formula; symmetry; theory; result
HfZrSi; Ima2; PET-MAD-S 1.6 (machine-learned potential); "volume of the unit cell 228.5 Å³; number of atoms in the cell 12"
CO2; P42/mnm; SevenNet-l3i5+D3(BJ) (machine-learned potential); "unit cell volume 86.04 Å³; number of atoms in the cell 6"
Ta3AlC2 MAX phase; -; DFT (r2SCAN); volume of the unit cell (12 atoms) 158.5 Å³
GdGe26Si26P; R3m; DFT (r2SCAN); "cell volume (hexagonal axes, 162 atoms) 3506 Å³; volume per atom 21.64 Å³"
Cd2SeTe; P3m1; PET-OMAD-S (machine-learned potential); unit cell volume (16 atoms) 498.2 Å³
germanium (Ge); C2/m; DFT (PBEsol); "cell volume 36.86 Å³; number of atoms in the cell 2"
C4Br4S3; P-1; HSE06+D3; cell volume V (Z = 2) 551.5 Å³
MgLaRhSi2; F222; DFT (r2SCAN); "volume of the unit cell (Z = 4) 377.2 Å³; volume per atom 18.86 Å³"
CaO2; Immm; MACE-MPA-0 (machine-learned potential); cell volume V (6 atoms) 78.81 Å³
HfTa2TiSi2; Pmc21; BEEF-vdW; "cell volume V 198.7 Å³; number of formula units Z 2"
barium hexafluorosilicate (BaSiF6); R-3m; DFT (PBEsol); "unit-cell volume (hexagonal axes, Z = 3) 309.8 Å³; volume per atom 12.91 Å³"
beryllium metaphosphate (BeP2O6); C2/c; r2SCAN+rVV10; cell volume V (144 atoms) 1954 Å³
Fe2Ni; Fd-3m; EAM (force field); unit cell volume (Z = 8) 295.8 Å³
ZnAl2Se4; P-42m; DFT-LDA; "unit-cell volume 158.0 Å³; number of atoms in the cell 7; volume per atom 22.57 Å³"
La6InSe8; Fm-3m; hybrid DFT (HSE06); "unit cell volume 1791 Å³; number of formula units Z 4; volume per atom 29.85 Å³"
bismuth antimonate (BiSbO4); Cmmm; DFT (PBE); unit cell volume (12 atoms) 177.0 Å³
FePd6Au; C2/m; DFT (r2SCAN); "volume of the conventional unit cell (Z = 2) 239.7 Å³; volume per atom 14.98 Å³"
SnZnO2; P4mm; SevenNet-l3i5+D3(BJ) (machine-learned potential); "cell volume V 65.72 Å³; number of formula units Z 1"
Li9Al; P4/mmm; DFT (PBE); unit cell volume (10 atoms) 189.3 Å³
Rb2PbO3; Cmc2_1; DFT (r2SCAN); unit-cell volume (24 atoms) 490.3 Å³
SrBi2Sc2O7; R32; DFT (r2SCAN); "unit-cell volume (hexagonal axes) 674.6 Å³; number of formula units Z 3"
rhombohedral double perovskite Ba2BiTaO6; -; DFT (PBEsol); conventional cell volume (hexagonal axes, Z = 3) 470.2 Å³
SrGa2H2; P-3m1; DFT (r2SCAN); "unit cell volume (Z = 1) 78.30 Å³; volume per atom 15.66 Å³"
GdY3Sc4O12; Pm; SevenNet-l3i5+D3(BJ) (machine-learned potential); "volume of the conventional unit cell (20 atoms) 247.3 Å³; volume per atom 12.37 Å³"